Simulation summary

RbCuAlF6 (P312) by r2SCAN (remark: another spin order may be lower) → magnetic moment 1.00 μB/formula unit
Cu5Co2 (I4/mmm, No. 139) by PBEsol (remark: another spin order may be lower) → net moment 2.97 μB/formula unit
Ti3SiC2 (P63/mmc, No. 194) by OFR2 → magnetic moment 0.00 μB per formula unit
SnCoCu2Se4 (I-42m, No. 121) by LDA → net magnetic moment 0.00 μB/formula unit
corundum-type V2O3 (R-3c, No. 167) by HSE03 (remark: other calculations of this phase find no net moment) → total magnetic moment per formula unit 4.0 μB
Ni2Te4I (R-3m, No. 166) by r²SCAN+rVV10 → magnetic moment 0.00 μB per formula unit
Fe2B3O8H2 (Cm, No. 8) by r²SCAN+U → net moment 0.00 μB/formula unit
2H-NbTe2 by r²SCAN+rVV10 → total magnetic moment per formula unit 0.00 μB
CoGaF6 (R-3, No. 148) by LDA (remark: another spin order may be lower) → M_tot 4.00 μB per formula unit
Ti2OsPd (Fm-3m) by PBE → total spin moment per formula unit 0.00 μB
Eu2LiSbO6 (R3, No. 146) by r2SCAN → total magnetic moment per formula unit 12.0 μ_B
TiMnO3 (Pnma, No. 62) by PBEsol (remark: not the ground state) → magnetic moment 5.0 μB/formula unit
GaK3F6 (Fm-3m, No. 225) by r2SCAN → total magnetic moment per formula unit 0.00 μB
TaNi2Te2 (Pnma) by r2SCAN → M_tot 0.00 μB per formula unit
VZnOF5 (I4mm, No. 107) by r²SCAN+rVV10 → M_tot 0.00 μB per formula unit
BeSr2Si2O7 (P-421m, No. 113) by r2SCAN → magnetic moment 0.00 μB per formula unit